Simulation summary

1. orthorhombic Fe₅Ti₆ (Immm): r²SCAN d_NN(Ti–Fe) 2.51 Å
2. triclinic C₁₀H₉ClN₂O (P-1): r2SCAN+rVV10 d_NN(H–N) 1.05 Å, d_NN(C–H) 1.07 Å, d_NN(C–O) 1.25 Å, d_NN(C–N) 1.36 Å, C–C nearest-neighbor distance 1.37 Å, N–N nearest-neighbor distance 1.38 Å